First-principles data

CaV4S8 (space group #216)
functional: r²SCAN
theoretical energy band gap: 0.7 eV

NaTbO2 (space group I41/amd)
functional: r²SCAN
electron eff. mass (ab plane): 0.46 mₑ
me*[001]: 0.33 mₑ

K2Zn(SeO4)2·6H2O (space group P21/c)
functional: r²SCAN
single-crystal elastic constant C11: 37.8 GPa
single-crystal elastic constant C12: 19.8 GPa
single-crystal elastic constant C13: 21.4 GPa
single-crystal elastic constant C22: 42.2 GPa
single-crystal elastic constant C23: 16.5 GPa
single-crystal elastic constant C33: 47.8 GPa

non-crystalline O66.67Hf16.67Si16.67, sodium at an interstitial site (Na_i), site average
functional: HSE
remark: this method failed its lab check; a learned potential made the glass; the carrier often lies away from the defect
(0/+1) donor level above the valence band: 5.09 eV
(0/+1) donor level below the conduction band: 0.84 eV